Computed values

| Crystal | Symmetry | Method | Result |
|---|---|---|---|
| Ge(SeO3)2 | P21/c | r2SCAN | net magnetization 0.00 μB/atom |
| α-Sn | Fd-3m | revPBE | density of states within about 0.4 eV of the Fermi energy 0.067 states/eV per atom |